{"formula": "Ti4SnC2", "sg": "R-3m", "xc": "r2SCAN", "d ln μ/d ln V of the magnetic moment μ": 5.72, "hydrostatic bulk modulus [GPa]": 142}